DFT results

formula  space group  method  computed band gap Eg [eV]
AgTl2LiTe4  I-4  r2SCAN+rVV10  0.42
VNb2S4  C2/m  r²SCAN  0.00
Ga2B4As3Sb3  P3m1  ωB97X  5.43
B2 RhMn  -  vdW-DF-cx+SOC  0.00